- Co₂GeLi [Fm-3m, cubic]: r²SCAN+rVV10 unit cell volume (Z = 4) 168.5 Å³, volume per atom 10.53 Å³
- jacobsite (Fe₂MnO₄): DFT-PBE unit cell volume 603.2 Å³, number of formula units Z 8
- CoPt₅ [P-62m, hexagonal]: EAM (force field) volume of the conventional unit cell (Z = 1) 86.64 Å³
- FeNb₅ [P4/mmm, tetragonal]: DFT (LDA) unit-cell volume (Z = 1) 96.83 Å³
- C₂MoTi [R-3m, rhombohedral]: DFT (r2SCAN) volume of the conventional unit cell (hexagonal axes) 122.5 Å³, number of atoms in the cell 12
- BrClCr [Pmn2₁, orthorhombic]: DFT (r2SCAN) unit cell volume (Z = 2) 153.8 Å³
- Ta3Au4 [I4/mmm]: DFT (r2SCAN) conventional cell volume 244.0 Å³, number of formula units Z 2
- Na₂Se₉Ta₃ [Imm2, orthorhombic]: DFT (r2SCAN) unit cell volume 732.8 Å³, number of formula units Z 2